DFT results

KCo4O8 (R3m); r2SCAN meta-GGA; formation energy: -1.30 eV per atom
LiAgCl2 (P4/mmm); r2SCAN+rVV10; volume: 19.5 Å³ per atom